{"compound": "SbTeSe3", "space_group": "P21/m", "method": "r2SCAN+rVV10", "ε″ (interband, 3 eV)": 18, "ε″ (interband, 5 eV)": 6.1}
{"compound": "Mo2Ni6Ir", "space_group": "Fmmm", "method": "r²SCAN", "ε″ (interband, 0.5 eV)": 155, "ε″ (interband, 0.75 eV)": 93, "ε″ (interband, 1 eV)": 61, "ε″ (interband, 1.25 eV)": 43, "ε″ (interband, 1.5 eV)": 34, "ε″ (interband, 2 eV)": 33}
{"compound": "Zr4RhC2", "space_group": "Cmcm", "method": "r²SCAN", "ε″ (interband, 0.5 eV)": 82, "ε″ (interband, 0.75 eV)": 58, "ε″ (interband, 1 eV)": 34, "ε″ (interband, 1.25 eV)": 26, "ε″ (interband, 1.5 eV)": 22, "ε″ (interband, 2 eV)": 15}
{"compound": "Ca2Ga3Al5", "space_group": "Ibam", "method": "r²SCAN", "ε″ (interband, 0.5 eV)": 30, "ε″ (interband, 0.75 eV)": 36, "ε″ (interband, 1 eV)": 22, "ε″ (interband, 1.25 eV)": 25, "ε″ (interband, 1.5 eV)": 27, "ε″ (interband, 2 eV)": 32}
{"compound": "BiPt2O4", "space_group": "I41/a", "method": "r²SCAN", "ε″ (interband, 0.5 eV)": 52, "ε″ (interband, 0.75 eV)": 11, "ε″ (interband, 1 eV)": 2.6, "ε″ (interband, 1.25 eV)": 3.3, "ε″ (interband, 1.5 eV)": 2.8, "ε″ (interband, 2 eV)": 3.8}
{"compound": "LaScPt2Al", "space_group": "I-4m2", "method": "r²SCAN", "ε″ (interband, 3 eV)": 10, "ε″ (interband, 5 eV)": 7.0}
{"compound": "LaMgCu", "space_group": "P-62m", "method": "r²SCAN", "ε″ (interband, 0.5 eV)": 106, "ε″ (interband, 0.75 eV)": 48, "ε″ (interband, 1 eV)": 37, "ε″ (interband, 1.25 eV)": 29, "ε″ (interband, 1.5 eV)": 27, "ε″ (interband, 2 eV)": 14}
{"compound": "TiCu8Zn2", "space_group": "C2/m", "method": "r²SCAN", "ε″ (interband, 0.5 eV)": 74, "ε″ (interband, 0.75 eV)": 52, "ε″ (interband, 1 eV)": 48, "ε″ (interband, 1.25 eV)": 45, "ε″ (interband, 1.5 eV)": 40, "ε″ (interband, 2 eV)": 32}
{"compound": "Rh2Ta9S6", "space_group": "P-62m", "method": "r²SCAN", "ε″ (interband, 0.5 eV)": 29, "ε″ (interband, 0.75 eV)": 30, "ε″ (interband, 1 eV)": 26, "ε″ (interband, 1.25 eV)": 23, "ε″ (interband, 1.5 eV)": 22, "ε″ (interband, 2 eV)": 20}
{"compound": "SrCdSi", "space_group": "P63/mmc", "method": "r²SCAN", "ε″ (interband, 3 eV)": 8.9, "ε″ (interband, 5 eV)": 6.6}
{"compound": "La4Cu3Sb8", "space_group": "P-4m2", "method": "r2SCAN+rVV10", "ε″ (interband, 3 eV)": 15, "ε″ (interband, 5 eV)": 8.6}
{"compound": "Fe2MnSb", "space_group": "Fm-3m", "method": "r²SCAN", "ε″ (interband, 3 eV)": 12, "ε″ (interband, 5 eV)": 9.2}